Computed values

According to PBEsol+DMFT, LiVSe2 (space group P-3m1) (at 4 GPa) has an electronic specific heat coefficient of 15.244 mJ/(mol K²). According to PBEsol, quasi-harmonic to first order, at constant pressure, with the electrons' part, if any, Ni$_2$LaP$_2$ (space group I4/mmm) has a PBEsol specific heat at constant pressure at 300 K of 119.5 J/(mol K). According to r2SCAN meta-GGA, GaCr$_3$ (space group Pm$\bar{3}$n) has an E$_{coh}$ per atom of 3.33 eV/atom, a density of states at the Fermi level of 0.41 per eV per atom, an unrenormalized Sommerfeld coefficient γ$_0$ of 3.88 mJ/(mol K²) and a D$_{calc}$ of 6.53 g/cm^3. At the r2SCAN meta-GGA level, PdRh$_5$Fe$_2$ (space group I4/mmm) shows a hull distance of 41 meV atom⁻¹, an E$_{coh}$ per atom of 5.17 eV/atom, a density of states at the Fermi level of 0.73 per eV per atom, an unrenormalized Sommerfeld coefficient γ$_0$ of 13.84 mJ/(mol K²) and a D$_{calc}$ of 11.16 g/cm^3. According to PBEsol+DMFT, Bi$_2$In$_2$Au$_5$Co (space group P3m1) (under 1 GPa pressure) has an electronic specific heat coefficient of 13.52 mJ/(mol K²). At the r2SCAN+rVV10 level, K6CoS4 (space group P63mc) shows a phonon entropy at 50 K of 45 J/(mol K), a phonon entropy at 100 K of 144 J/(mol K), a phonon entropy at 200 K of 298 J/(mol K), a phonon entropy at 298 K of 399 J/(mol K), a phonon entropy at 600 K of 586 J/(mol K) and a phonon entropy at 1000 K of 726 J/(mol K). According to PBEsol+DMFT, RuTi$_2$Si$_2$ (space group Immm) (ε$_{biax}$ = -0.8% in the (001) plane) has an electronic specific heat coefficient of 8.180 mJ/(mol K²). At the r2SCAN meta-GGA level, RhScGe (space group P4/nmm) shows a hull distance of 102 meV atom⁻¹, an E$_{coh}$ per atom of 5.40 eV/atom, a density of states at the Fermi level of 0.42 per eV per atom, an unrenormalized Sommerfeld coefficient γ$_0$ of 3.00 mJ/(mol K²) and a D$_{calc}$ of 7.03 g/cm^3. According to r2SCAN meta-GGA, CaScB4 (space group P6/mmm) has a hull distance of 77 meV atom⁻¹, an E$_{coh}$ per atom of 5.71 eV/atom, a density of states at the Fermi level of 0.18 per eV per atom, an unrenormalized Sommerfeld coefficient γ$_0$ of 2.58 mJ/(mol K²) and a D$_{calc}$ of 3.20 g/cm^3. According to PBEsol+DMFT, ZrTiVS6 (space group Cm) (on the lattice of ZrTiVSe6) has an electronic specific heat coefficient of 55.638 mJ/(mol K²). At the PBEsol+DMFT level, ZnAgNiLa$_2$ (space group P2$_1$/m) shows an electronic specific heat coefficient of 9.580 mJ/(mol K²). According to r2SCAN meta-GGA, CdMgEu (space group P$\bar{6}$2m) has a hull distance of 6 meV atom⁻¹, an E$_{coh}$ per atom of 1.93 eV/atom, a density of states at the Fermi level of 0.89 per eV per atom, an unrenormalized Sommerfeld coefficient γ$_0$ of 6.27 mJ/(mol K²) and a D$_{calc}$ of 5.67 g/cm^3. At the r2SCAN+rVV10 level, CeCa$_2$N$_2$ (space group R$\bar{3}$m) shows a hull distance of 6 meV atom⁻¹, an E$_{coh}$ per atom of 4.93 eV/atom, a density of states at the Fermi level of 0.58 per eV per atom, an unrenormalized Sommerfeld coefficient γ$_0$ of 6.80 mJ/(mol K²) and a D$_{calc}$ of 4.04 g/cm^3. At the PBEsol+DMFT level, GaRhZnTi (space group I$\bar{4}$m2) shows an electronic specific heat coefficient of 1.720 mJ/(mol K²). At the PBEsol+DMFT level, NbSn$_2$Te$_4$ (space group C2/m) (lattice parameters set to Ti$_2$NbTe$_4$ values) shows an electronic specific heat coefficient of 13.160 mJ/(mol K²). At the r2SCAN, harmonic level, Ti$_8$C$_2$N$_3$ (space group C2/m) (element: Ti) shows an ω$_{upper}$/ω$_{lower}$ of the lowest phonon gap (r2SCAN, 1 if none) of 1.31, an E$_{ZPE}$ (r2SCAN) of 72.3 meV atom⁻¹, a harmonic vibrational entropy at 298 K from r2SCAN of 204 J/(mol K), an average vibrational frequency of Ti (r2SCAN) of 278 cm^-1, a ⟨F⟩_Ti (r²SCAN) of 244 N/m and a square root of the one-axis MSD of titanium atoms at 0 K calculated with the r²SCAN functional of 0.0378 Å. According to r2SCAN meta-GGA, Zn$_3$RuY$_4$ (space group P4/mmm) has a hull distance of 11 meV atom⁻¹, an E$_{coh}$ per atom of 3.79 eV/atom, a density of states at the Fermi level of 0.73 per eV per atom, an unrenormalized Sommerfeld coefficient γ$_0$ of 13.84 mJ/(mol K²) and a D$_{calc}$ of 6.19 g/cm^3. According to r2SCAN+rVV10, SrP (space group P$\bar{6}$2m) has a C$_v$(50 K) of 14.2 J/(mol K), a C$_v$(100 K) of 31.2 J/(mol K), a C$_v$(200 K) of 43.2 J/(mol K), a C$_v$(298 K) of 46.6 J/(mol K), a C$_v$(600 K) of 49.0 J/(mol K) and a C$_v$(1000 K) of 49.6 J/(mol K). At the r2SCAN meta-GGA level, La3ScMg (space group C2/m, no. 12) shows a hull distance of 100 meV atom⁻¹, an E$_{coh}$ per atom of 3.47 eV/atom, a density of states at the Fermi level of 1.00 per eV per atom, an unrenormalized Sommerfeld coefficient γ$_0$ of 11.75 mJ/(mol K²) and a D$_{calc}$ of 5.08 g/cm^3. According to r2SCAN meta-GGA, Sr3Ni2In3 (space group C2/m) has a hull distance of 41 meV atom⁻¹, an E$_{coh}$ per atom of 3.12 eV/atom, a density of states at the Fermi level of 0.48 per eV per atom, an unrenormalized Sommerfeld coefficient γ$_0$ of 8.96 mJ/(mol K²) and a D$_{calc}$ of 5.54 g/cm^3. At the r2SCAN meta-GGA level, Au$_9$Pd$_2$Mn (space group P4/mmm) shows a hull distance of 24 meV atom⁻¹, an E$_{coh}$ per atom of 3.65 eV/atom, a density of states at the Fermi level of 0.32 per eV per atom, an unrenormalized Sommerfeld coefficient γ$_0$ of 9.1 mJ/(mol K²), a D$_{calc}$ of 16.73 g/cm^3 and a formation energy with SOC of -0.140 eV/atom. According to r2SCAN meta-GGA, RhFeSb$_6$ (space group C2/m) has a hull distance of 26 meV atom⁻¹, an E$_{coh}$ per atom of 3.37 eV/atom, a density of states at the Fermi level of 0.05 per eV per atom, an unrenormalized Sommerfeld coefficient γ$_0$ of 0.88 mJ/(mol K²), a D$_{calc}$ of 7.46 g/cm^3 and a formation energy with SOC of -0.191 eV/atom. At the r2SCAN meta-GGA level, InRh$_2$Y (space group P4/mmm) shows a hull distance of 96 meV atom⁻¹, an E$_{coh}$ per atom of 5.06 eV/atom, a density of states at the Fermi level of 0.51 per eV per atom, an unrenormalized Sommerfeld coefficient γ$_0$ of 4.84 mJ/(mol K²) and a D$_{calc}$ of 9.37 g/cm^3. According to r2SCAN meta-GGA, Ta$_2$BaK$_2$O$_7$ (space group I4/mmm) has a phonon entropy at 50 K of 20 J/(mol K), a phonon entropy at 100 K of 80 J/(mol K), a phonon entropy at 200 K of 197 J/(mol K), a phonon entropy at 298 K of 288 J/(mol K), a phonon entropy at 600 K of 474 J/(mol K) and a phonon entropy at 1000 K of 620 J/(mol K).